Q: What does r2SCAN+SOC give for electrons in Ca6HfS8 (Fm-3m)?
A: The thermoelectric power at 900 K and a carrier density of 1e+18 cm⁻³ is -684 μV K⁻¹, the thermoelectric power at 900 K and a carrier density of 1e+19 cm⁻³ is -486 μV K⁻¹, the thermoelectric power at 900 K and a carrier density of 1e+20 cm⁻³ is -292 μV K⁻¹ and the thermoelectric power at 900 K and a carrier density of 1e+21 cm⁻³ is -120 μV K⁻¹.

Task: estimate the HSE06+SOC result for TaS3 (P21/m).
Answer: relaxation-time-normalized conductivity at room temperature (undoped, third-highest principal value) 0.00017 ×10¹⁸ per Ω m s, relaxation-time-normalized conductivity at 600 K (undoped, third-highest principal value) 0.048 ×10¹⁸ per Ω m s and relaxation-time-normalized conductivity at 900 K (undoped, third-highest principal value) 0.35 ×10¹⁸ per Ω m s